First-principles data

rhombohedral K₄Np₃TiS₈ [R3̄m, no. 166] by r2SCAN+rVV10 -> nearest neighbours (Ti–S) 2.63 Å, nearest neighbours (Np–S) 2.79 Å, nearest neighbours (K–S) 3.13 Å